First-principles data

Sc-Mg-Pt compound Sc$_2$MgPt$_3$ [#123] / r²SCAN / ρλ figure of merit along the worst transport axis 9.93 ×10⁻¹⁶ Ω m²